Calculated properties

Calculations on F in Rh at 550 K with r2SCAN yield an intergranular segregation free energy of -1.367 eV, a GB segregation energy at the energetically preferred site of -1.447 eV and an excess volume per solute atom of -0.531 Å3.

With r2SCAN, we obtain for Tl in Al at 600 K an intergranular segregation free energy of -0.780 eV, a GB segregation energy at the energetically preferred site of -1.06 eV and an excess volume per solute atom of 13.0 Å3.

Calculations on bromine in silver at 650 K with r2SCAN yield an intergranular segregation free energy of -0.498 eV, a GB segregation energy at the energetically preferred site of -0.695 eV and an excess volume per solute atom of 10.7 Å3.